DFT results

Q: What does r2SCAN+rVV10 give for Ag2BeGeTe4 (I-4)?
A: The unit-cell volume (Z = 2) is 451.4 Å³.

Task: estimate the PET-MAD-S 1.6 (machine-learned potential) result for CuScTi4 (P4/mmm) (remark: doubtful: it relaxed to a cell whose proportions differ from the given one's by over 8%).
Answer: unit-cell volume (6 atoms) 104.8 Å³ and volume per atom 17.46 Å³

Task: estimate the PBEsol result for As3Cs4PSi2 (Cm).
Answer: unit-cell volume 680.3 Å³, number of formula units Z 2 and volume per atom 34.02 Å³

Task: estimate the r2SCAN+rVV10 result for Cl3ORe (P42/mnm).
Answer: unit-cell volume 425.2 Å³ and number of atoms in the cell 20

Task: estimate the vdW-DF2 result for Al2O6SnZn (P-3m1).
Answer: unit-cell volume (Z = 1) 121.8 Å³ and volume per atom 12.18 Å³

Task: estimate the PBEsol result for post-perovskite GeMgO3.
Answer: unit-cell volume 184.2 Å³ and number of formula units Z 4

Q: What does r2SCAN give for ZrTa5C6 (C2/m)?
A: The unit-cell volume (Z = 2) is 273.1 Å³.

Task: estimate the PET-OMat-S (machine-learned potential) result for Cd2SSe (P3m1).
Answer: unit-cell volume (4 atoms) 112.0 Å³

Q: What does AM05 give for Cu2S4SnZn (I-4)?
A: The unit-cell volume is 312.6 Å³ and the number of atoms in the cell is 16.

Q: What does PBE give for GeMgO6SiZn (R3)?
A: The unit-cell volume (hexagonal axes, 30 atoms) is 290.3 Å³ and the volume per atom is 9.678 Å³.

Q: What does r2SCAN give for BaMg2N2 (P-3m1)?
A: The unit-cell volume (5 atoms) is 78.40 Å³ and the volume per atom is 15.68 Å³.

Q: What does HSE06 give for Cd2Ge7O16 (P-4b2)?
A: The unit-cell volume (50 atoms) is 595.0 Å³.